Simulation summary

Compound, Space group, Method, Remark, Mixing energy relative to Cd2Hg2ZnS5 and Cd2Hg2ZnSe5 in the Cm structure [meV per atom]
ZnHg2Cd2Se2S3, "Cm, #8", TM, doubtful: it includes the strain energy of another functional's geometry, -3.073